Compound & Space group & Theory & Reflectivity (450 nm) [%] & Reflectivity (550 nm) [%] & Reflectivity (633 nm) [%] & Reflectivity (650 nm) [%] \\
\hline
Zn$_4$Na$_3$F$_{12}$ & Im$\bar{3}$ & DFT-r2SCAN & 1 & 2 & 2 & 2 \\
VGe & P2$_1$3 & DFT-r2SCAN & 49 & 51 & 48 & 49 \\